{"compound": "Cu15ZnB16PSe31", "space_group": "P1", "method": "r2SCANh", "net moment per formula unit [μB]": 0.00}